Computed values

Q: What does HSE12s give for paramontroseite VO2 in Pnma (-2.4% biaxial strain in the (010) plane)?
A: The largest on-site spin moment is 0.874 μ_B, the E_strained − E_unstrained is 9.939 meV/atom and the average in-plane stress (tensile positive) is -5.810 GPa.

Q: What does PET-OMat-S (machine-learned potential) give for Zr7Mo in I4/mmm (remark: without LO-TO splitting)?
A: The highest phonon wavenumber at q = 0 (without LO–TO splitting) is 183 cm⁻¹.